Calculated properties

When a Fe substitutional in diamond cubic elemental silicon (Fd3̄m) is calculated with r²SCAN with HSE06 band edges (remark: further charges may be stable), the transition level above valence band (0/-1) is 0.74 eV and the transition level below conduction band (0/-1) is 0.40 eV.

We ran r²SCAN with HSE06 band edges on a P vacancy defect in K1 P3 Zn4 (R3̄m) (Wyck. 6c, x/a = 0, y/b = 0, z/c = 0.27) (remark: further charges may be stable) and found that its transition level above valence band (+1/0) is 1.19 eV and its transition level below conduction band (+1/0) is 0.01 eV.

When a S substitutional on O in barium carbonate (Pmmn) (4e (0.25, 0.55, 0.63)) is calculated with HSE06, the transition level above valence band (+1/0) is 0.66 eV and the transition level below conduction band (+1/0) is 5.81 eV.

When a F substitutional on S in Ge1 S1 Se1 (P2₁/c) is calculated with r²SCAN+rVV10 with HSE06 band edges, the transition level above valence band (+1/0) is 1.38 eV, the transition level below conduction band (+1/0) is 1.23 eV, the transition level above valence band (0/-1) is 1.69 eV and the transition level below conduction band (0/-1) is 0.93 eV.